Calculations on Cs$_{3}$Ag$_{2}$Br$_{7}$ (I4/mmm) with r²SCAN+rVV10 yield a 5p-projected electron count per Cs site in the occupied bands of 6.0, a mean energy of the filled cesium 5p states measured from the Fermi level of -7.11 eV, a 4d-projected electron count per Ag site in the occupied bands of 9.6, a mean energy of the filled silver 4d states measured from the Fermi level of -3.69 eV, a 4p-projected electron count per Br site in the occupied bands of 5.6 and a mean energy of the filled bromine 4p states measured from the Fermi level of -1.84 eV. Calculations on TiNbTe$_{4}$ (P2/m) with r²SCAN+rVV10 yield a 3d-projected electron count per Ti site in the occupied bands of 2.9, a mean energy of the filled titanium 3d states measured from the Fermi level of -2.31 eV, a 4d-projected electron count per Nb site in the occupied bands of 4.3, a mean energy of the filled niobium 4d states measured from the Fermi level of -2.75 eV, a 5s-projected electron count per Te site in the occupied bands of 1.8 and a mean energy of the filled tellurium 5s states measured from the Fermi level of -11.41 eV. With r2SCAN, we obtain for MnNi$_{12}$Si$_{3}$ (P4/mmm) a 3d-projected electron count per Mn site in the occupied bands of 5.7, a mean energy of the filled manganese 3d states measured from the Fermi level of -2.67 eV, a 3d-projected electron count per Ni site in the occupied bands of 8.8, a mean energy of the filled nickel 3d states measured from the Fermi level of -2.25 eV, a 3p-projected electron count per Si site in the occupied bands of 3.0 and a mean energy of the filled silicon 3p states measured from the Fermi level of -5.12 eV. With r2SCAN, we obtain for La$_{2}$BiInO$_{7}$ (Imma) a 5d-projected electron count per La site in the occupied bands of 1.1, a lanthanum 5d band centre (filled states only, valence band top at zero) of -2.54 eV, a 4f-projected electron count per La site in the occupied bands of 0.2, a lanthanum 4f band centre (filled states only, valence band top at zero) of -1.70 eV, a 6s-projected electron count per Bi site in the occupied bands of 1.0 and a bismuth 6s band centre (filled states only, valence band top at zero) of -8.98 eV. Calculations on Rb$_{4}$CuAgP$_{2}$ (C2/m) with r²SCAN+rVV10 yield a 3p-projected electron count per P site in the occupied bands of 4.6 and a phosphorus 3p band centre (filled states only, valence band top at zero) of -1.41 eV. With r²SCAN+rVV10, we obtain for Na$_{3}$SiTe$_{3}$ (P2$_{1}$/c) a 3p-projected electron count per Si site in the occupied bands of 2.6, a 5s-projected electron count per Te site in the occupied bands of 1.8, a tellurium 5s band centre (filled states only, valence band top at zero) of -10.13 eV, a 5p-projected electron count per Te site in the occupied bands of 4.8 and a tellurium 5p band centre (filled states only, valence band top at zero) of -1.46 eV. Calculations on Ag2InSnS4 (Pmn21) with r²SCAN+rVV10 yield a 4d-projected electron count per Ag site in the occupied bands of 9.8, a mean energy of the filled silver 4d states measured from the Fermi level of -3.82 eV, a 5s-projected electron count per In site in the occupied bands of 1.0, a mean energy of the filled indium 5s states measured from the Fermi level of -7.42 eV, a 5p-projected electron count per In site in the occupied bands of 1.6 and a 5s-projected electron count per Sn site in the occupied bands of 1.5. Calculations on C$_{14}$H$_{14}$N$_{4}$O$_{3}$ (P$\bar{1}$) with r²SCAN+rVV10 yield a 2p-projected electron count per C site in the occupied bands of 2.8, a carbon 2p band centre (filled states only, valence band top at zero) of -5.36 eV, a 1s-projected electron count per H site in the occupied bands of 0.7, a hydrogen 1s band centre (filled states only, valence band top at zero) of -6.17 eV, a 2p-projected electron count per O site in the occupied bands of 4.4 and an oxygen 2p band centre (filled states only, valence band top at zero) of -4.75 eV. With r2SCAN, we obtain for EuMgPb (Pnma) a 6p-projected electron count per Pb site in the occupied bands of 3.6 and a mean energy of the filled lead 6p states measured from the Fermi level of -1.99 eV. Calculations on Cr$_{2}$Os$_{3}$Ir$_{3}$ (Pm) with r2SCAN yield a 3d-projected electron count per Cr site in the occupied bands of 5.1, a mean energy of the filled chromium 3d states measured from the Fermi level of -2.42 eV, a 5d-projected electron count per Os site in the occupied bands of 6.9, a mean energy of the filled osmium 5d states measured from the Fermi level of -3.72 eV, a 5d-projected electron count per Ir site in the occupied bands of 7.8 and a mean energy of the filled iridium 5d states measured from the Fermi level of -4.05 eV. Calculations on BaBiSb (P2$_{1}$/m) with r²SCAN+rVV10 yield a 5s-projected electron count per Sb site in the occupied bands of 1.8, a mean energy of the filled antimony 5s states measured from the Fermi level of -9.42 eV, a 5p-projected electron count per Sb site in the occupied bands of 3.9 and a mean energy of the filled antimony 5p states measured from the Fermi level of -2.76 eV. Calculations on Ba$_{2}$Zn$_{5}$In$_{3}$ (P$\bar{4}$m2) with r2SCAN yield a 5p-projected electron count per Ba site in the occupied bands of 6.0, a mean energy of the filled barium 5p states measured from the Fermi level of -13.74 eV, a 3d-projected electron count per Zn site in the occupied bands of 10, a mean energy of the filled zinc 3d states measured from the Fermi level of -7.42 eV, a 5s-projected electron count per In site in the occupied bands of 1.3 and a mean energy of the filled indium 5s states measured from the Fermi level of -5.59 eV. Calculations on Ba$_{2}$MgAg$_{3}$Ga$_{4}$ (P$\bar{4}$m2) with r2SCAN yield a 5p-projected electron count per Ba site in the occupied bands of 6.0, a mean energy of the filled barium 5p states measured from the Fermi level of -13.51 eV, a 4d-projected electron count per Ag site in the occupied bands of 9.8, a mean energy of the filled silver 4d states measured from the Fermi level of -5.02 eV, a 4s-projected electron count per Ga site in the occupied bands of 1.5 and a mean energy of the filled gallium 4s states measured from the Fermi level of -5.91 eV. With r2SCAN, we obtain for BiGaV$_{2}$O$_{8}$ (P$\bar{3}$m1) a 4p-projected electron count per Ga site in the occupied bands of 0.7, a gallium 4p band centre (filled states only, valence band top at zero) of -4.24 eV, a 3d-projected electron count per V site in the occupied bands of 2.9, a vanadium 3d band centre (filled states only, valence band top at zero) of -3.19 eV, a 2p-projected electron count per O site in the occupied bands of 4.8 and an oxygen 2p band centre (filled states only, valence band top at zero) of -2.34 eV. With r2SCAN, we obtain for TaFeRu2 (P4/mmm) a 5d-projected electron count per Ta site in the occupied bands of 3.8, a mean energy of the filled tantalum 5d states measured from the Fermi level of -3.55 eV, a 3d-projected electron count per Fe site in the occupied bands of 6.4, a mean energy of the filled iron 3d states measured from the Fermi level of -4.03 eV, a 4d-projected electron count per Ru site in the occupied bands of 7.4 and a mean energy of the filled ruthenium 4d states measured from the Fermi level of -3.08 eV. Calculations on C10H8Cl2I2N2Pt (C2/c) with r²SCAN+rVV10 yield a 2p-projected electron count per N site in the occupied bands of 3.4, a nitrogen 2p band centre (filled states only, valence band top at zero) of -5.90 eV, a 1s-projected electron count per H site in the occupied bands of 0.7, a hydrogen 1s band centre (filled states only, valence band top at zero) of -6.64 eV, a 5d-projected electron count per Pt site in the occupied bands of 8.5 and a platinum 5d band centre (filled states only, valence band top at zero) of -1.73 eV. With r2SCAN, we obtain for SrNi$_{2}$Ir (Pmmn) a 3d-projected electron count per Ni site in the occupied bands of 8.9, a mean energy of the filled nickel 3d states measured from the Fermi level of -1.89 eV, a 5d-projected electron count per Ir site in the occupied bands of 8.2 and a mean energy of the filled iridium 5d states measured from the Fermi level of -2.92 eV. Calculations on osarsite (OsAsS) (P2$_{1}$/c) with r2SCAN yield a 3p-projected electron count per S site in the occupied bands of 4.2 and a sulfur 3p band centre (filled states only, valence band top at zero) of -5.08 eV. Calculations on NbIrAuZn (P4mm) with r2SCAN yield a 4d-projected electron count per Nb site in the occupied bands of 4.2, a mean energy of the filled niobium 4d states measured from the Fermi level of -2.58 eV, a 5d-projected electron count per Ir site in the occupied bands of 8.1, a mean energy of the filled iridium 5d states measured from the Fermi level of -3.09 eV, a 5d-projected electron count per Au site in the occupied bands of 9.7 and a mean energy of the filled gold 5d states measured from the Fermi level of -5.19 eV. Calculations on C12H8Br2CoN4 (P-1) with r²SCAN+rVV10 yield a 1s-projected electron count per H site in the occupied bands of 0.6, a hydrogen 1s band centre (filled states only, valence band top at zero) of -6.62 eV, a 4p-projected electron count per Br site in the occupied bands of 5.6 and a bromine 4p band centre (filled states only, valence band top at zero) of -2.02 eV. Calculations on Au$_{12}$In$_{5}$Si$_{2}$ (C2/m) with r2SCAN yield a 5d-projected electron count per Au site in the occupied bands of 9.6, a mean energy of the filled gold 5d states measured from the Fermi level of -4.93 eV, a 5s-projected electron count per In site in the occupied bands of 1.4, a mean energy of the filled indium 5s states measured from the Fermi level of -5.55 eV, a 5p-projected electron count per In site in the occupied bands of 2.1 and a mean energy of the filled indium 5p states measured from the Fermi level of -3.95 eV. With r2SCAN, we obtain for LaRuSiN (P4/nmm) a 3p-projected electron count per Si site in the occupied bands of 2.2, a mean energy of the filled silicon 3p states measured from the Fermi level of -3.81 eV, a 2p-projected electron count per N site in the occupied bands of 4.1 and a mean energy of the filled nitrogen 2p states measured from the Fermi level of -3.51 eV. Calculations on Cu(C$_{2}$SO$_{4}$F$_{3}$)$_{2}$·4H$_{2}$O (P$\bar{1}$) with r²SCAN+U+rVV10 yield a 3p-projected electron count per S site in the occupied bands of 1.5, a sulfur 3p band centre (filled states only, valence band top at zero) of -6.90 eV, a 2p-projected electron count per O site in the occupied bands of 4.8, an oxygen 2p band centre (filled states only, valence band top at zero) of -3.52 eV, a 2p-projected electron count per F site in the occupied bands of 5.2 and a fluorine 2p band centre (filled states only, valence band top at zero) of -5.66 eV. Calculations on In4PbBi3 (I4/mcm) with r²SCAN+rVV10 yield a 5s-projected electron count per In site in the occupied bands of 1.4, a mean energy of the filled indium 5s states measured from the Fermi level of -4.50 eV, a 5p-projected electron count per In site in the occupied bands of 1.6, a 6s-projected electron count per Pb site in the occupied bands of 1.8, a mean energy of the filled lead 6s states measured from the Fermi level of -7.96 eV and a 6p-projected electron count per Pb site in the occupied bands of 2.0. Calculations on BaAu$_{2}$In (R$\bar{3}$m) with r2SCAN yield a 5p-projected electron count per In site in the occupied bands of 2.6 and a mean energy of the filled indium 5p states measured from the Fermi level of -2.83 eV. With r2SCAN, we obtain for Sr$_{4}$AgGa$_{3}$ (Pmm2) a 4d-projected electron count per Ag site in the occupied bands of 9.8, a mean energy of the filled silver 4d states measured from the Fermi level of -5.18 eV, a 4s-projected electron count per Ga site in the occupied bands of 1.5, a mean energy of the filled gallium 4s states measured from the Fermi level of -5.92 eV, a 4p-projected electron count per Ga site in the occupied bands of 3.0 and a mean energy of the filled gallium 4p states measured from the Fermi level of -1.43 eV. With r2SCAN, we obtain for Be2SnSiAs4 (I-4) a 5s-projected electron count per Sn site in the occupied bands of 1.3, a tin 5s band centre (filled states only, valence band top at zero) of -7.82 eV, a 5p-projected electron count per Sn site in the occupied bands of 2.2, a 3p-projected electron count per Si site in the occupied bands of 2.4, a 4s-projected electron count per As site in the occupied bands of 1.4 and an arsenic 4s band centre (filled states only, valence band top at zero) of -11.14 eV. Calculations on half-Heusler LuPtSb (F$\bar{4}$3m) with r2SCAN yield a 5d-projected electron count per Lu site in the occupied bands of 2.2, a lutetium 5d band centre (filled states only, valence band top at zero) of -3.45 eV, a 4f-projected electron count per Lu site in the occupied bands of 14, a lutetium 4f band centre (filled states only, valence band top at zero) of -5.21 eV, a 5d-projected electron count per Pt site in the occupied bands of 9.0 and a platinum 5d band centre (filled states only, valence band top at zero) of -4.18 eV. With r2SCAN, we obtain for Ti4Ni3 (R-3) a 3d-projected electron count per Ti site in the occupied bands of 3.0, a mean energy of the filled titanium 3d states measured from the Fermi level of -1.85 eV, a 3d-projected electron count per Ni site in the occupied bands of 8.8 and a mean energy of the filled nickel 3d states measured from the Fermi level of -2.45 eV. Calculations on manganese tantalate (MnTa$_{2}$O$_{6}$) (P4$_{2}$/mnm) with r²SCAN+U yield a 3d-projected electron count per Mn site in the occupied bands of 5.1, a manganese 3d band centre (filled states only, valence band top at zero) of -2.27 eV, a 5d-projected electron count per Ta site in the occupied bands of 2.3, a tantalum 5d band centre (filled states only, valence band top at zero) of -5.14 eV, a 2p-projected electron count per O site in the occupied bands of 5.0 and an oxygen 2p band centre (filled states only, valence band top at zero) of -3.81 eV. Calculations on Cs$_{3}$Nb$_{5}$O$_{14}$ (P31m) with r2SCAN yield a 5p-projected electron count per Cs site in the occupied bands of 6.0, a cesium 5p band centre (filled states only, valence band top at zero) of -5.54 eV, a 4d-projected electron count per Nb site in the occupied bands of 2.6, a niobium 4d band centre (filled states only, valence band top at zero) of -2.73 eV, a 2p-projected electron count per O site in the occupied bands of 4.8 and an oxygen 2p band centre (filled states only, valence band top at zero) of -1.53 eV. Calculations on NaTi$_{2}$O$_{2}$(AsO$_{4}$) (C2/c) with r2SCAN yield a 3d-projected electron count per Ti site in the occupied bands of 2.0, a titanium 3d band centre (filled states only, valence band top at zero) of -3.36 eV, a 4s-projected electron count per As site in the occupied bands of 1.4, an arsenic 4s band centre (filled states only, valence band top at zero) of -6.82 eV, a 4p-projected electron count per As site in the occupied bands of 1.6 and an arsenic 4p band centre (filled states only, valence band top at zero) of -4.12 eV.